Crystal & Space group & Method & Total magnetic moment per formula unit [μB] \\
\hline
Hf$_3$TaFe$_4$ & No. 123 & OFR2 & 0.00 \\
Tl$_2$YAuTe$_3$ & No. 2 & r2SCAN+rVV10 & 0.00 \\